1. amorphous La₀.₅₅Al₀.₄Ta₀.₀₅O₁.₅₅: r2SCAN+rVV10 (remark: a learned potential made the glass; this method failed its lab check; its conductivities tend to be low) Allen-Feldman thermal conductivity (100 K) 0.400 W/(m K), Allen-Feldman thermal conductivity (150 K) 0.544 W/(m K), Allen-Feldman thermal conductivity (200 K) 0.644 W/(m K), Allen-Feldman thermal conductivity (250 K) 0.712 W/(m K), Allen-Feldman thermal conductivity (400 K) 0.819 W/(m K), Allen-Feldman thermal conductivity (500 K) 0.851 W/(m K)
2. Hf2GaN (R-3m): DFT-r2SCAN nearest neighbours (Hf–N) 2.24 Å, nearest neighbours (Hf–Ga) 2.87 Å